formula  space group  system  functional  isomer shift δ at the Gd site referred to a source embedded in SmPd3 [mm/s]  quadrupole coupling eQV_zz at the Gd site [mm/s]  principal EFG component Vzz at the Gd site [×10²¹ V/m²]  ηQ(Gd)
CsGdTeSe  P63mc  155Gd Mössbauer spectrum  r2SCAN+rVV10  0.54  1.22  2.76  0.07